[DFT (r2SCAN)] Sr6Co(CN2)2N3 (space group P21212), calculated at 300 K: a-axis lattice thermal conductivity = 1.4 W/m·K, κph ∥ b = 0.93 W/m·K
[DFT (r2SCAN)] SrSc4Zn5 (space group P4/mmm): color coordinate L* = 76, colour parameter a* = 0.00, CIE b* = 1, C* = 1
[r2SCAN+rVV10] Cu2ZnSnSe4(001) with a hexagonal NbN(10-12) overlayer, fit 4: shortest distance across the interface = 2.53 Å, interfacial dipole = -1.21 eV
[sX-LDA] trigonal lithium metaniobate: calculated largest energy gap near the Fermi level = 4.887 eV, calculated energy of the lowest unoccupied state relative to the highest occupied state = 4.887 eV; vs experiment: optical gap = 3.79 eV